Compound	Space group	Theory	N(EF) [per eV per atom]
FePdPt2	P4/mmm	r2SCAN meta-GGA	0.65